formula, space group, case, theory, result
ruthenium monosilicide (110) (P2₁3) on top of strontium chloride (110) (Fm-3m), -, -, r2SCAN+rVV10 with HSE06 band edges, valence offset (film less substrate) 4.26 eV; conduction offset (film less substrate) -1.69 eV
ordered Ge₀.₃₁₂₅Si₀.₆₈₇₅, P1, "(010) surface plane, terminated by Ge over Ge, Si and Si", DFT-r2SCAN, work function 4.5 eV
Mg2CdZnSe2S2, C2, -, PET-MAD-S 1.6 (machine-learned potential), energy of formation -1.2 eV/atom
titanium sulfide (Ti₃S₄), P6₃/m, -, DFT-r2SCAN, field gradient Vzz (Ti) 2.56 ×10²¹ V/m²; field gradient's asymmetry (Ti) 0.81; quadrupole coupling size (Ti) 15.3 MHz; highest NQR line (Ti) 3.05 MHz